Computed values

ScZr3N [Pm-3m] was studied in DFT (r2SCAN), where its nearest neighbours (Zr–N) equals 2.28 Å and its nearest neighbours (Sc–Zr) equals 3.23 Å.
Na3H2At [I4/mmm] was studied in r²SCAN with spin–orbit coupling, where its valence spin splitting equals 0.00 meV, its valence spin splitting coefficient α equals 0.00 eV Å, its conduction spin splitting equals 0.00 meV and its conduction spin splitting coefficient α equals 0.00 eV Å.
zircon-type ZrSiO4(100) contacted by hexagonal Zr(10-11) was studied in r²SCAN+rVV10 with HSE06 band edges (remark: this method failed a lab check: a barrier's change between two metals on one substrate), where its electron barrier equals 1.31 eV and its hole barrier equals 5.17 eV.
SnInSb [P3m1] was studied in DFT (r2SCAN), where its superconducting gap equals 0.28 meV, its gap spread equals 30 %, its London penetration depth equals 42 nm, its coherence length equals 500 nm, its Sommerfeld coefficient with phonon enhancement equals 4.1 mJ/(K² mol of formula units) and its states of both spins at Fermi level equals 0.35 per eV per atom.
Within r²SCAN+rVV10 with HSE06 band edges, the V_Se defect in CdHgTeSe [R3m] (in the growth that favours it most) (remark: further charges may be stable) is found to have a formation energy with Fermi level at valence band top (charge +2) of 1.19 eV and a formation energy with Fermi level at valence band top (charge 0) of 1.14 eV.
Mn on Zn's site in Ba3ZnON2 [P4/mmm] was studied in r²SCAN with HSE06 band edges (remark: further charges may be stable), where its transition level above valence band (+2/+1) equals 0.11 eV, its transition level below conduction band (+2/+1) equals 1.18 eV, its transition level above valence band (+1/0) equals 0.71 eV and its transition level below conduction band (+1/0) equals 0.58 eV.
ScCo2Al10 [Cmcm] was studied in DFT (r2SCAN), where its interband ε2 (0.5 eV) equals 77, its interband ε2 (0.75 eV) equals 61, its interband ε2 (1 eV) equals 52, its interband ε2 (1.25 eV) equals 37, its interband ε2 (1.5 eV) equals 38 and its interband ε2 (2 eV) equals 33.
The Ti_Zr defect in ZrO2 glass (mean over sites) was studied in hybrid DFT (HSE06) (remark: this method missed its lab check; a learned potential made the glass), where its vertical level above valence band (charge +1 to 0) equals 2.58 eV, its vertical level below conduction band (charge +1 to 0) equals 2.70 eV, its vertical level above valence band (charge 0 to -1) equals 4.91 eV, its vertical level below conduction band (charge 0 to -1) equals 0.30 eV, its vertical level above valence band (charge -1 to 0) equals 2.37 eV and its vertical level below conduction band (charge -1 to 0) equals 2.84 eV.
Within DFT (r2SCAN), ZnRhSm [Pnma] is found to have a plasma frequency of 3.87 eV, a rms Fermi velocity of 4.89 ×10⁵ m/s, a resistivity times mean free path of 17.2 ×10⁻¹⁶ Ω m², a lowest plasma frequency of 2.94 eV, a highest plasma frequency of 4.55 eV and a resistivity times mean free path along best axis of 12.0 ×10⁻¹⁶ Ω m².
SnHf4S8 [R-3m] was studied in DFT (r2SCAN), where its mean Bader basin volume (Hf) equals 12.5 Å³, its mean Bader basin volume (Sn) equals 22.2 Å³ and its mean Bader basin volume (S) equals 29.0 Å³.
Au2Pt5Zr [Fmmm] was studied in DFT (r2SCAN), where its states at the Fermi level equals 0.41 per eV per atom.
CoPSe4 [C2/m] was studied in BEEF-vdW (remark: doubtful: the gap is so narrow that the bands may be inverted), where its hole mass (harmonic mean over directions) equals 0.707 m_e.
CePd3In2 [Pnma] was studied in DFT (r2SCAN), where its states at the Fermi level per eV per atom of its element (Ce 5d) equals 0.54, its states at the Fermi level per eV per atom of its element (Ce 4f) equals 0.63, its states at the Fermi level per eV per atom of its element (Pd 4d) equals 0.16, its states at the Fermi level per eV per atom of its element (In 5s) equals 0.061 and its states at the Fermi level per eV per atom of its element (In 5p) equals 0.32.
Within DFT (r2SCAN), Co5HfB2 [Immm] is found to have a magnetisation of 0.83 T and a spin polarisation at Fermi level of -42 %.
Within hybrid DFT (HSE06), FeBrCl [Cmc21] is found to have a sizes of the largest moments within atomic spheres (Fe) of 3.62 μB and a sizes of the largest moments within atomic spheres (Br) of 0.10 μB.
BaLi2GeS4 [I-42m] was studied in hybrid DFT (HSE06), where its volume equals 22.5 Å³ per atom.